{"formula": "SrY2S4", "sg": "Pnma", "case": "at 300 K", "xc": "DFT (r2SCAN)", "median speed of heat-carrying phonons along the highest-κ direction [km/s]": 2.0, "median phonon lifetime (heat-carrying modes, κ_max direction) [ps]": 5.3}
{"formula": "SrHfTe3", "sg": "C2/m, No. 12", "case": "temperature: 300 K", "xc": "r2SCAN+rVV10", "median group velocity of heat-carrying phonons along the direction of lowest thermal conductivity [km/s]": 0.93, "κ-weighted median phonon lifetime for transport along the least conductive direction [ps]": 20}